Simulation summary

Formula & Space group & Case & Theory & Remark & Result & observed \\
\hline
BiSbSeBr & No. 166 & - & r2SCAN+rVV10 & - & ab-plane hole mass 1.1 m_e; effective hole mass along the crystallographic c axis 7.9 m_e & - \\
α-mercury sulfide & - & (11$\bar{2}$0) biaxial strain, ε$_{∥}$ = +1.6%, ε$_{⊥}$ = 0 & PET-MAD-S 1.6+D3(BJ) (machine-learned potential) & - & E(ε) − E(0) 2.435 meV/atom; average in-plane stress (tensile positive) 0.946 GPa & - \\
HfZr$_{8}$Co$_{2}$ & No. 2 & - & DFT (r2SCAN) & - & volume per atom 20.9 Å3/atom & - \\
amorphous Si47Y31Al22 oxide & - & - & r2SCAN+rVV10 & a learned potential made the glass & Cahill–Pohl κ$_{min}$ at 300 K 1.1 W/(m·K); Cahill–Pohl κ$_{min}$(T → ∞) 1.3 W/(m·K); longitudinal wave velocity 5.92 km s⁻¹; transverse acoustic velocity 3.21 km s⁻¹ & - \\
Sr$_{2}$Ir$_{2}$Al & No. 15 & - & DFT (r2SCAN) & - & volume-normalised absorption cross-section of a small spherical particle in water over 400–700 nm 15 μm²/μm³; volume-normalised absorption cross-section of a small spherical particle in water over 700–1350 nm 6.1 μm²/μm³ & - \\
Zr$_{2}$VRh$_{5}$ & No. 55 & - & DFT (r2SCAN) & - & size of the V NMR quadrupolar coupling C$_{Q}$ 3.32 MHz; V NQR frequency ν$_{NQR}$ (highest line) 0.645 MHz & - \\
Nb2SiS4F3 & R3m & - & vdW-DF3-opt2 & - & exfoliation energy 7.3 meV Å⁻² & - \\
O3-type sodium chromium disulfide & - & - & DFT (r2SCAN) & - & B$_{0}$ 66 GPa & - \\
WRu$_{2}$Ni & No. 123 & - & optB86b-vdW & - & B$_{0}$ 306 GPa & - \\
Y$_{4}$GaS$_{3}$ & No. 139 & - & DFT (r2SCAN) & - & unscreened intraband plasma energy 3.29 eV; lowest of the three principal unscreened plasma energies 2.99 eV; lowest plasmon energy ħω_pl 15.19 eV; solar absorptance α$_{s}$ (opaque) 55 %; visible light transmittance of a 10 nm film 45 %; width of the hyperbolic frequency range 0.00 eV & - \\
Ti$_{4}$Ta$_{2}$Ge$_{5}$ & No. 72 & - & DFT (r2SCAN) & - & unscreened intraband plasma energy 1.68 eV; lowest of the three principal unscreened plasma energies 1.32 eV; lowest plasmon energy ħω_pl 19.15 eV; solar absorptance α$_{s}$ (opaque) 46 %; visible light transmittance of a 10 nm film 21 %; width of the hyperbolic frequency range 0.00 eV & - \\
Pb4Cd3Te2SSe4 & Cm & - & DFT (PBEsol) & - & volumetric mass density 7.763 g/cm^3; average nearest-neighbor distance 2.818 angstrom; unit-cell parameter a 13.25 angstrom; b-axis lattice constant 6.055 angstrom; c 9.572 angstrom; β angle of the conventional unit cell 99.78 degrees & - \\
CoN$_{2}$Se$_{2}$ & No. 12 & - & r2SCAN+rVV10 & - & real part of the dielectric function at 633 nm 4.6; optical dielectric constant (imaginary part, 633 nm) 11 & - \\
AgCoCl$_{3}$ & No. 36 & 2D sheet, 1 monolayer & r2SCAN+rVV10 & not the ground state & E$_{vac}$ − E$_{CBM}$ 5.19 eV & - \\
Ca$_{2}$MgIn$_{2}$ & No. 12 & - & DFT (r2SCAN) & - & real part of the dielectric function at 633 nm -9.7; optical dielectric constant (imaginary part, 633 nm) 15 & - \\
CdZn$_{4}$O$_{5}$ & No. 119 & F atom occupying an O lattice site, Wyckoff position 4f (0, 0.5, 0.06), growth conditions most favorable for the defect & r2SCAN with HSE06 band edges & further charges may be stable & formation energy at the VBM for charge state +1 -1.56 eV & - \\
TlH$_{3}$F$_{4}$ & No. 167 & - & DFT (r2SCAN) & - & H–F nearest-neighbor distance 0.98 angstrom; Tl–F nearest-neighbor distance 2.85 angstrom & - \\
BaPd$_{2}$Ga & No. 166 & - & HSEsol+SOC & - & computed energy band gap 0.00 eV & - \\
C5H10ErNO8 & P21 & - & r2SCAN+rVV10 & 4f levels left out & band gap pressure coefficient -69.1 meV/GPa; computed ∂E$_{g}$/∂(ln V) 2.94 eV; computed slope of the minimum direct gap vs. ln(V/V$_{0}$) 3.05 eV; bulk modulus under hydrostatic loading 42.5 GPa & - \\
YZn$_{2}$Ge & No. 123 & - & DFT (r2SCAN) & without LO-TO splitting & highest-frequency Γ mode without LO–TO splitting 223 cm-1 & - \\
Ta$_{4}$AlP & No. 124 & - & DFT (r2SCAN) & - & B$_{0}$ 210 GPa & - \\
Cu$_{2}$CdCl$_{4}$ & No. 111 & - & r2SCAN+D3(BJ) & doubtful & average electronic part of the relative permittivity 3.867; orientationally averaged refractive index in the long-wavelength limit 1.966 & - \\
crystalline W$_{3}$Al deposited on a-Al$_{2}$O$_{3}$, with 2 O/nm² at the interface & - & - & DFT (r2SCAN) & a learned potential made the glass & Φ$_{m}$,vac (separated metal slab) 4.898 eV; unrelaxed W$_{sep}$ 1.966 J/m2 & - \\
cubic indium phosphide & No. 216 & - & hybrid DFT (HSE06) & - & computed energy band gap 1.39 eV & band gap = 1.42 eV (zincblende, direct) \\
PdTeI$_{2}$ & No. 2 & - & r2SCAN and r2SCAN+rVV10 & - & static ε$_{r}$ 37.7 & - \\
La2Cu3Si & P63/mmc & neutral Cu vacancy, 36-atom cell, from the pure elements & DFT (r2SCAN) & - & E$_{form}$ 0.66 eV & - \\
TaSe & No. 166 & - & r2SCAN+rVV10 & - & ρλ along the worst axis 260 ×10⁻¹⁶ Ω m² & - \\
titanium monoboride & No. 63 & - & DFT (r2SCAN) & - & ρλ along the worst axis 19.2 ×10⁻¹⁶ Ω m² & - \\
Ca2NbVO6 & P21/c & - & r2SCAN+U & - & shear modulus of elasticity 96.8 GPa; elastic modulus (E) 246 GPa; ν 0.27; volumetric mass density 4.57 g/cm^3; bulk modulus under hydrostatic loading 177 GPa; universal anisotropy index A^U 0.10 & - \\
Ba$_{2}$YNpO$_{6}$ & No. 12 & - & DFT (r2SCAN) & - & Np–O nearest-neighbor distance 2.14 angstrom; Y–O nearest-neighbor distance 2.25 angstrom; Ba–O nearest-neighbor distance 2.71 angstrom & - \\
ruthenium disulfide & No. 58 & Mössbauer signal from 99Ru nuclei & DFT (r2SCAN) & - & δ(Ru) relative to metallic Ru -0.43 mm/s; Ru quadrupole interaction eQV_zz 0.35 mm/s; V$_{zz}$ at the Ru nucleus 4.56 ×10²¹ V/m²; EFG asymmetry parameter η at the Ru site 0.81 & - \\
AgScSe$_{2}$ (10$\bar{1}$2)/Li$_{3}$Sb (111) & - & - & r2SCAN+rVV10 & - & interface separation energy 0.90 J/m2; smallest cross-interface atomic separation 2.45 angstrom; interface dipole 1.61 eV & - \\